At the SevenNet-l3i5 (machine-learned potential) level, rhombohedral Ga3B2As5 (R3m) shows a cell volume (hexagonal axes, Z = 3) of 580.9 Å³ and a volume per atom of 19.36 Å³.